Crystal; Space group; Method; Result
Hf2 Mn1 S6 Tl2; #12; r²SCAN; "main component Vzz of the EFG tensor at Tl -9.97 ×10²¹ V/m²; ηQ(Tl) 0.17; main component Vzz of the EFG tensor at Mn -1.12 ×10²¹ V/m²; ηQ(Mn) 0.58; magnitude of CQ(Mn) 8.90 MHz; highest Mn NQR frequency 2.52 MHz"
Co1 Ni1 Sn4 Y2; #6; r²SCAN; "main component Vzz of the EFG tensor at Co -1.53 ×10²¹ V/m²; ηQ(Co) 0.15; magnitude of CQ(Co) 15.6 MHz; highest Co NQR frequency 3.33 MHz; main component Vzz of the EFG tensor at Ni -1.14 ×10²¹ V/m²; ηQ(Ni) 0.27"
YIn; Cmcm; r²SCAN; "main component Vzz of the EFG tensor at Y 1.64 ×10²¹ V/m²; ηQ(Y) 0.15; main component Vzz of the EFG tensor at In -6.23 ×10²¹ V/m²; ηQ(In) 0.89; magnitude of CQ(In) 116 MHz; highest In NQR frequency 18.1 MHz"
Ba3Ga2Sb4; C2/m; r²SCAN+rVV10; "main component Vzz of the EFG tensor at Ga -2.98 ×10²¹ V/m²; ηQ(Ga) 0.00; magnitude of CQ(Ga) 12.3 MHz; highest Ga NQR frequency 6.16 MHz"
C4H14Cl2N2Pd; #14; r²SCAN+rVV10; "main component Vzz of the EFG tensor at N -4.46 ×10²¹ V/m²; ηQ(N) 0.60; magnitude of CQ(N) 2.21 MHz; highest N NQR frequency 1.98 MHz; main component Vzz of the EFG tensor at Cl 16.2 ×10²¹ V/m²; ηQ(Cl) 0.14"
Cu2 In5 Ti4; #10; r²SCAN; "main component Vzz of the EFG tensor at Cu 3.51 ×10²¹ V/m²; ηQ(Cu) 0.47; magnitude of CQ(Cu) 18.7 MHz; highest Cu NQR frequency 9.69 MHz"
Ga5 Hf4 Ni2; #10; r²SCAN; "main component Vzz of the EFG tensor at Ni 5.47 ×10²¹ V/m²; ηQ(Ni) 0.67; magnitude of CQ(Ni) 21.4 MHz; highest Ni NQR frequency 11.5 MHz"
I1 Mn1 O6 Tl1; #149; r²SCAN; "main component Vzz of the EFG tensor at I 3.30 ×10²¹ V/m²; ηQ(I) 0.05; magnitude of CQ(I) 54.9 MHz; highest I NQR frequency 16.5 MHz; main component Vzz of the EFG tensor at O 12.1 ×10²¹ V/m²; ηQ(O) 0.78"
Lu1 Na1 O3 Pd1; #12; r²SCAN; "main component Vzz of the EFG tensor at Na -0.64 ×10²¹ V/m²; ηQ(Na) 0.86; magnitude of CQ(Na) 1.60 MHz; highest Na NQR frequency 0.894 MHz; main component Vzz of the EFG tensor at Lu -17.5 ×10²¹ V/m²; ηQ(Lu) 0.42"
Cr2 Zr1; #63; r²SCAN; "main component Vzz of the EFG tensor at Zr 3.66 ×10²¹ V/m²; ηQ(Zr) 0.43; magnitude of CQ(Zr) 15.6 MHz; highest Zr NQR frequency 4.52 MHz"
Al3 Y2 Zn2; #63; r²SCAN; "main component Vzz of the EFG tensor at Zn -3.16 ×10²¹ V/m²; ηQ(Zn) 0.46; magnitude of CQ(Zn) 9.31 MHz; highest Zn NQR frequency 2.69 MHz"
Be1 Cs3 F5; #140; r²SCAN; main component Vzz of the EFG tensor at Be 0.00 ×10²¹ V/m²
RhSi; Pnma; r²SCAN; "main component Vzz of the EFG tensor at Rh 6.12 ×10²¹ V/m²; ηQ(Rh) 0.67; main component Vzz of the EFG tensor at Si -3.36 ×10²¹ V/m²; ηQ(Si) 0.58"
Hf1 Pt4 Ta1; #12; r²SCAN; "main component Vzz of the EFG tensor at Hf -2.45 ×10²¹ V/m²; ηQ(Hf) 0.08; magnitude of CQ(Hf) 199 MHz; highest Hf NQR frequency 42.7 MHz; main component Vzz of the EFG tensor at Ta 2.39 ×10²¹ V/m²"
Br6 Mn2 Rb1 Tl1; #15; r²SCAN+U+rVV10; "main component Vzz of the EFG tensor at Rb 3.09 ×10²¹ V/m²; ηQ(Rb) 0.13; magnitude of CQ(Rb) 9.98 MHz; highest Rb NQR frequency 5.00 MHz; main component Vzz of the EFG tensor at Tl -7.92 ×10²¹ V/m²; ηQ(Tl) 0.69"
Ba2 Fe3 O8 Y1; #123; r²SCAN+U; "main component Vzz of the EFG tensor at Ba 6.19 ×10²¹ V/m²; ηQ(Ba) 0.00; magnitude of CQ(Ba) 35.3 MHz; highest Ba NQR frequency 17.7 MHz; main component Vzz of the EFG tensor at Y -0.102 ×10²¹ V/m²; ηQ(Y) 0.00"